Calculated properties

crystal & space group & system & functional & result \\
\hline
pyrite FeS$_{2}$ & Pa$\bar{3}$ & geometry: r2SCAN & HISS & calculated direct gap E$_{g}$^dir 3.01 eV \\
orthorhombic As$_{3}$Ga$_{3}$In$_{2}$Sb$_{2}$ & Imm2 & - & PET-OMat-S+D3(BJ) (machine-learned potential) & volume 27.5 Å³ per atom \\
LaAlS3 & R-3c & - & PBEsol & calculated E$_{g}$ (direct) 1.315 eV \\
orthorhombic CaSiSr & Pnma & Ca-on-Sr antisite, growth conditions giving the lowest defect formation energy & r²SCAN with HSE06 band edges & formation energy at the VBM for charge state 0 0.06 eV \\